{"compound": "HoCd₂Si₂", "space_group": "I4/mmm", "method": "r²SCAN", "cell volume V [Å³]": 204.3, "number of formula units Z": 2}
{"compound": "InGaS₂Se", "space_group": "Cm", "method": "PET-OMat-S+D3(BJ) (machine-learned potential)", "volume of the unit cell [Å³]": 244.1, "number of formula units Z": 2}
{"compound": "CaSn₂O₅", "space_group": "Cmcm", "method": "r²SCAN", "unit cell volume (32 atoms) [Å³]": 456.1}
{"compound": "Sn4GeSiC2", "space_group": "Pm", "method": "r²SCAN", "cell volume V [Å³]": 180.0, "number of formula units Z": 1}
{"compound": "ZrTiC2", "space_group": "R-3m", "method": "r²SCAN", "unit-cell volume (hexagonal axes) [Å³]": 139.4, "number of formula units Z": 3, "volume per atom [Å³]": 11.62}
{"compound": "Na2SnCl4", "space_group": "Imma", "method": "r²SCAN", "cell volume V [Å³]": 801.1, "number of formula units Z": 4}
{"compound": "KNaPdF₄", "space_group": "Fmm2", "method": "r²SCAN", "volume of the unit cell [Å³]": 446.5, "number of atoms in the cell": 28}
{"compound": "Sr₂Ca₃Ir₂", "space_group": "C2/m", "method": "mBEEF", "unit-cell volume [Å³]": 425.5, "number of atoms in the cell": 14, "volume per atom [Å³]": 30.39}